| formula | space group | system | theory | result |
|---|---|---|---|---|
| Mn3Al10 | P6_3/mmc, No. 194 | - | DFT (r2SCAN) | thermal expansion coefficient along the a axis at 300 K 12.4 ppm/°C; thermal expansion coefficient along the b axis at 300 K 12.4 ppm/°C; linear thermal expansion coefficient along the c axis at 300 K 16.5 ppm/°C |
| CeV2O7 | Pa-3 | - | r2SCAN+U | density 2.95 g/cm^3; ΔE vs. competing phases 13 meV/atom |
| Ga5O7(OH) | P63mc | at 300 K | DFT (r2SCAN) | phonon frequency at which cumulative κ_lat reaches 50% of the total 72 cm⁻¹; phonon frequency at which cumulative κ_lat reaches 90% of the total 188 cm⁻¹ |
| K2CdSnBr6 | R3 | - | DFT (r2SCAN) | hole effective mass (harmonic mean over directions) 0.836 m₀; isotropic shear modulus μ (Hill approximation) 6.93 GPa; isotropic Young's modulus in the Voigt–Reuss–Hill (VRH) scheme 18.95 GPa; elastic tensor component C11 37.20 GPa; elastic tensor component C12 23.32 GPa |